[DFT (r2SCAN)] Zr4Rh2B11 [No. 166]: unit cell volume (hexagonal axes) = 509.0 Å³, number of formula units Z = 3
[hybrid DFT (HSE06)] FrRbMnF5 [No. 47]: unit cell volume (8 atoms) = 172.1 Å³
[DFT (r2SCAN)] Pt3Au2 [No. 166]: unit-cell volume (hexagonal axes, Z = 3) = 241.9 Å³
[DFT (r2SCAN)] Zr2PdSb [No. 11]: unit cell volume (8 atoms) = 169.5 Å³, volume per atom = 21.19 Å³
[DFT (r2SCAN)] Pd8Au2Tl [No. 12]: volume of the unit cell = 350.7 Å³, number of formula units Z = 2
[DFT (r2SCAN)] Sn3Pb2Si [Cm]: cell volume V = 412.3 Å³, number of formula units Z = 2
[hybrid DFT (HSE06)] Na2PdNiH6 [No. 164]: unit cell volume = 109.1 Å³, number of formula units Z = 1, volume per atom = 10.91 Å³
[r2SCAN+U] KMn4NCl6 [P3]: cell volume V (12 atoms) = 298.4 Å³
[MACE-MPA-0+D3(BJ) (machine-learned potential)] BaCaSn3O8 [No. 8]: cell volume V = 396.6 Å³, number of formula units Z = 2
[DFT-PBEsol] Ag2PdF4 [No. 14]: unit-cell volume = 197.0 Å³, number of atoms in the cell = 14, volume per atom = 14.07 Å³
[DFT-PBEsol] Zr2N2Te [P63/mmc]: volume of the conventional unit cell (Z = 2) = 163.1 Å³
[optB88-vdW] PtPb [No. 194]: unit cell volume = 92.80 Å³, number of atoms in the cell = 4, volume per atom = 23.20 Å³
[DFT-PBE] LuAuO2 [No. 166]: cell volume (hexagonal axes) = 192.8 Å³, number of atoms in the cell = 12, volume per atom = 16.07 Å³
[PET-OMat-S (machine-learned potential)] Ca2Si3O8 [No. 12]: cell volume V = 278.5 Å³, number of formula units Z = 2
[r2SCAN+rVV10] Pb4Sn11TaTe16 [No. 8]: cell volume (64 atoms) = 2056 Å³
[DFT-PBE] Si2CGe [No. 115]: unit cell volume (Z = 1) = 61.13 Å³
[DFT-PBEsol] Mg2HgS2Te [No. 36]: volume of the conventional unit cell = 631.7 Å³, number of formula units Z = 4
[DFT-PBEsol] ScSe [P63/mmc]: cell volume (Z = 2) = 79.35 Å³, volume per atom = 19.84 Å³
[PBE+D3(BJ)] WHfS2Se2 [No. 156]: volume of the conventional unit cell (6 atoms) = 123.0 Å³
[hybrid DFT (HSE06)] CdMn2TiO6 [No. 146]: volume of the unit cell (hexagonal axes, 30 atoms) = 328.3 Å³, volume per atom = 10.94 Å³
[DFT (r2SCAN)] La3Pt8Au [No. 160]: cell volume (hexagonal axes, Z = 3) = 697.0 Å³
[optB86b-vdW] gadolinium monosilicide [No. 62]: unit cell volume (8 atoms) = 176.3 Å³, volume per atom = 22.04 Å³
[DFT (r2SCAN)] CoNiV4Se8 [No. 2]: unit-cell volume = 238.1 Å³, number of formula units Z = 1
[DFT (r2SCAN)] CsGeBr2Cl [No. 8]: unit cell volume = 350.5 Å³, number of atoms in the cell = 10
[DFT-PBEsol] KNa2AgO2 [No. 139]: unit cell volume (Z = 2) = 208.2 Å³
[revTPSS] Nb3Ir [No. 223]: unit cell volume = 134.5 Å³, number of atoms in the cell = 8
[DFT (r2SCAN)] lanthanum tantalate [No. 33]: unit cell volume = 657.6 Å³, number of formula units Z = 8, volume per atom = 13.70 Å³
[DFT-PBEsol] spinel tricobalt tetrasulfide: cell volume V (56 atoms) = 776.0 Å³, volume per atom = 13.86 Å³
[DFT (r2SCAN)] demicheleite-(I) (bismuth sulfide iodide): volume of the unit cell (Z = 4) = 393.4 Å³, volume per atom = 32.78 Å³
[DFT (r2SCAN)] Ag2Nb4O11 [No. 35]: unit cell volume (Z = 2) = 447.8 Å³
[DFT-PBEsol] BaSr2Ti2SnO9 [No. 156]: volume of the unit cell = 192.7 Å³, number of formula units Z = 1, volume per atom = 12.84 Å³
[MACE-MPA-0 (machine-learned potential)] Y2SnN [No. 166]: volume of the unit cell (hexagonal axes) = 252.1 Å³, number of atoms in the cell = 12